{"compound": "tetragonal Ca2Ga3Hg4Mg", "space_group": "P-4m2", "method": "DFT (LDA)", "remark": "doubtful: it includes the strain energy of another functional's geometry", "ΔEf [eV/atom]": -0.47}
{"compound": "orthorhombic Ga2O4V", "space_group": "Imma", "method": "r2SCAN+U", "elastic constant C11 [GPa]": 285, "elastic constant C12 [GPa]": 112, "elastic constant C13 [GPa]": 153, "elastic constant C22 [GPa]": 351, "elastic constant C23 [GPa]": 161, "elastic constant C33 [GPa]": 322}
{"compound": "trigonal AlGeTe3", "space_group": "P-31m", "system": "at 300 K", "method": "r2SCAN+rVV10", "κph [W/m·K]": 3.7, "isotope-pure lattice thermal conductivity (LTC) [W/m·K]": 3.8, "phonon thermal conductivity for a grain size of 100 nm [W/m·K]": 2.4, "phononic thermal diffusivity [mm²/s]": 2.8, "volumetric heat capacity at constant volume [MJ/(m³ K)]": 1.32, "heat-capacity-weighted anharmonic phonon linewidth as a percentage of frequency": 2.4}
{"compound": "monoclinic Ba2ClF7MnNi", "space_group": "P2_1/m", "method": "r2SCAN+U", "width of the fully spin-polarized energy window below the VBM [eV]": 1.59, "energy of the other spin channel's band edge above the conduction band minimum [eV]": 1.19}